According to r2SCAN shifted to the HSE06 gap, tetragonal ZnCdMg6O8 (P4/mmm) has an ordinary-ray index of refraction at a wavelength of 589 nm of 1.84 and a nc(589 nm) of 1.83.